Calculated properties

According to r2SCAN+rVV10, Cu<sub>2</sub>O<sub>5</sub>S<sub>2</sub>Sc<sub>2</sub>Sr<sub>3</sub> [I4/mmm] has a volume of the conventional unit cell (Z = 2) of 423.9 Å³ and a volume per atom of 15.14 Å³. According to r2SCAN-L, BaCuFSe [P4/nmm] has a volume of the conventional unit cell (8 atoms) of 163.5 Å³. At the r2SCAN+rVV10 level, Hf3Ni3Sb4 [R3m] shows a volume of the conventional unit cell (hexagonal axes, 30 atoms) of 642.0 Å³. According to r²SCAN, Sc3As2S [P63/mmc] has a volume of the conventional unit cell of 238.8 Å³ and a number of atoms in the cell of 12. At the Stillinger-Weber (force field) level, Zn4SSe3 [R3m] shows a volume of the conventional unit cell (hexagonal axes) of 529.7 Å³, a number of atoms in the cell of 24 and a volume per atom of 22.07 Å³. According to GFN1-xTB (tight binding), As<sub>2</sub>Ga<sub>5</sub>P<sub>2</sub>Sb [R3m] has a volume of the conventional unit cell (hexagonal axes) of 728.7 Å³ and a number of formula units Z of 3. At the GGA-PBE level, NbSe<sub>4</sub>Ti [Cmmm] shows a volume of the conventional unit cell (12 atoms) of 282.4 Å³ and a volume per atom of 23.54 Å³. According to r²SCAN, Mg<sub>5</sub>Sn<sub>2</sub>Sr [Immm] has a volume of the conventional unit cell (Z = 2) of 422.7 Å³.